Within r2SCAN, NbCo2Ni (R-3m) is found to have a magnetic moment of 0.24 μB/atom.
Within GAM, a neutral Hf vacancy in Hf3Ni4Si2 (P31m) (27-atom cell) is found to have a density of states within about 0.4 eV of the Fermi level of 0.753 states/eV per atom.